- Pb7S3Se4 (R3m): GGA-PBEsol bulk modulus B 56 GPa
- CuCr4VOS7 (R3m): r²SCAN mean atomic volume 17.4 Å³/atom
- Cl1 Cs2 F3 Pd1 (Amm2): WC mean atomic volume 25.7 Å³/atom
- Ca2Ni4SnGe3 (P-4m2): r²SCAN calcium 3d density of states at the Fermi energy per eV per calcium atom 0.34, nickel 3d density of states at the Fermi energy per eV per nickel atom 0.57, tin 5s density of states at the Fermi energy per eV per tin atom 0.034, tin 5p density of states at the Fermi energy per eV per tin atom 0.30, germanium 4s density of states at the Fermi energy per eV per germanium atom 0.036, germanium 4p density of states at the Fermi energy per eV per germanium atom 0.44
- Bi1 In1 S2 (R-3m): optB86b-vdW theoretical density 6.11 g cm⁻³, E<sub>hull</sub> (compound itself excluded from the hull) 81 meV per atom, DOS(E<sub>F</sub>) 0.01 per eV per atom
- Mg2STe (P3m1): HSE06 min. optical phonon freq. at Γ (imag. as negative) 32.33 1/cm
- Mo1 N1 Ta1 (P4/nmm): PBEsol with spin–orbit coupling EPC constant λ 0.38, proportion of the total e-ph coupling strength λ carried by the three lowest-lying branches 36 %, critical temperature for superconductivity 0.28 K, T<sub>c</sub> (anisotropic) 4.1 K, superconducting transition temperature from the McMillan formula 0.32 K, critical temperature T<sub>c</sub> estimated with the Allen–Dynes equation 0.33 K
- Rh3 Sn5 Th2 (Cmc2<sub>1</sub>): r²SCAN theoretical density 10.32 g cm⁻³, E<sub>hull</sub> (compound itself excluded from the hull) -20 meV per atom, cohesive energy E<sub>c</sub> 5.18 eV per atom, DOS(E<sub>F</sub>) 0.30 per eV per atom
- Ba4 Cr1 O12 Sn3 (Im-3m): r²SCAN+U average Bader charge of Ba 1.58 e, average Bader charge of Cr 2.09 e, average Bader charge of Sn 2.58 e, average Bader charge of O -1.35 e
- ScRh6Sn4 (P-6m2): r²SCAN 5p orbital population per Sn atom (occupied states) 2.6, occupied Sn 5p band centre relative to E<sub>F</sub> -3.60 eV
- ordered ZnTe<sub>0.5</sub>Se<sub>0.5</sub> (R3m), nitrogen substituting for tellurium: r²SCAN+rVV10 with HSE06 band edges ε(0/1−) − E<sub>v</sub> 0.06 eV, E<sub>c</sub> − ε(0/1−) 1.48 eV
- ScSnNbO6 (P42nm): r²SCAN average Bader charge of Sc 2.15 e, average Bader charge of Sn 2.62 e, average Bader charge of Nb 2.93 e, average Bader charge of O -1.28 e
- NaZnHP2O7 (P-1): r²SCAN shifted to the HSE06 gap static index of refraction (electronic only) 1.61, high-frequency dielectric constant 2.60, RI at 589 nm 1.62, long-wavelength birefringence 0.044, birefringence (λ = 589 nm) 0.045, V<sub>d</sub> 81
- non-crystalline La<sub>20.4</sub>Al<sub>9.3</sub>Nb<sub>7.4</sub>O<sub>63</sub>: r²SCAN (remark: a learned potential made the glass) static k value 19.971
- Eu1 F1 Na1 Nb1 O6 Ti1 (Imma): r²SCAN magnetic moment 0.55 μ_B/atom
- CaLaPdGe2 (C2/m): r²SCAN ratio of absorption cross-section to particle volume for a small sphere suspended in water at wavelengths of 400 to 700 nm 18 μm²/μm³, ratio of absorption cross-section to particle volume for a small sphere suspended in water at wavelengths of 700 to 1350 nm 6.3 μm²/μm³
- HfTiO4 (P-1), Al on Ti's site: r²SCAN with HSE06 band edges (remark: further charges may be stable) E<sub>ZPL</sub> (electron capture, initial charge 0) 3.83 eV, Franck–Condon shift for electron capture at charge 0 1.14 eV, average phonon energy for electron capture in charge state 0 52 meV, lower bound on the Huang–Rhys factor S for electron capture in charge state 0 21.8, classical barrier for electron capture by multiphonon emission at a center of charge 0 1.59 eV, photoluminescence peak energy for radiative recombination of a conduction-band electron with the defect in charge state 0 2.69 eV
- Hf3 N3 Ti1 (R3m): r²SCAN mean atomic volume 12.6 Å³/atom
- Nb1 Si4 Ti1 (P-1): r²SCAN-L computed bandgap 0.00 eV
- bixbyite indium(III) oxide (Ia-3), +2.4% biaxial strain in (001), no Poisson relaxation: r²SCAN min. optical phonon freq. at Γ (imag. as negative) 99.55 1/cm, ⟨ε<sub>∞</sub>⟩ 4.502, mean long-wavelength refractive index 2.122 [experiment: unstrained In2O3 (Ia-3): electronic permittivity 4.08 (single crystal), refractive index 1.95 (at 1250 nm)]
- YTi3Bi4 (Fmmm): r²SCAN yttrium 4d density of states at the Fermi energy per eV per yttrium atom 0.45, titanium 3d density of states at the Fermi energy per eV per titanium atom 0.65, bismuth 6s density of states at the Fermi energy per eV per bismuth atom 0.008, bismuth 6p density of states at the Fermi energy per eV per bismuth atom 0.10
- Nb4 O12 Sr3 (Im-3), neutral strontium-on-niobium antisite, 38-atom simulation cell, with respect to the elemental phases: r²SCAN+SOC (remark: doubtful: it includes the strain energy of another functional's geometry) energy of formation 1.24 eV
- Cd4 Cu1 O5 (I4/m): r²SCAN ΔE<sub>f</sub> -1.09 eV per atom
- C22H22Ag2N8O6S2 (P-1): r²SCAN with spin–orbit coupling r2SCAN-calculated gap including spin-orbit effects 2.87 eV
- Ca1 Ge2 Mn1 Pt1 (I-4m2): r²SCAN DOS(E<sub>F</sub>) (with SOC) 0.33 per eV per atom
- Bi2 C1 Sc2 Zr2 (I4/mmm): r²SCAN absolute value of eQV_zz/h at the bismuth nucleus 95.3 MHz, highest ν<sub>NQR</sub>(Bi) 15.9 MHz
- Cd1 In1 Rh2 (P4/mmm): HSE06 mean atomic volume 16.3 Å³/atom
- Ba1 Co1 P2 Ru1 (I-4m2), 99Ru Mössbauer spectrum: r²SCAN Ru isomer shift δ (vs. Ru metal) -0.24 mm/s, eQV_zz(Ru) 0.21 mm/s, ruthenium electric field gradient (V<sub>zz</sub>) 2.66 ×10²¹ V/m², η<sub>Q</sub>(Ru) 0.00
- F6 Mo1 Sn1 (P-1): r²SCAN+U shifted to the HSE06 gap computed absorption onset relative to the band gap 0.08 eV, direct absorption edge (α = 10 μm⁻¹) 4.48 eV, direct absorption coefficient at 589 nm 0.00 per μm, ideal solar cell efficiency η (thickness L = 0.5 μm, direct absorption) 12.6 %
- Pt2 S7 Y2 (Fd-3m): r²SCAN formation energy relative to the convex hull 82 meV per atom, cohesive energy E<sub>c</sub> 4.92 eV per atom, theoretical density 5.84 g cm⁻³, SOC-corrected formation energy -1.259 eV per atom
- Ti₂ICl₅ (Amm2, no. 38): r²SCAN+U+rVV10 average on-site plus induced spin moment μ<sub>s</sub> per Ti 1 μB
- Co1 Si2 Ta2 (C2/m): r²SCAN DOS(E<sub>F</sub>) (with SOC) 0.28 per eV per atom, cohesion energy calculated with SO coupling 6.39 eV per atom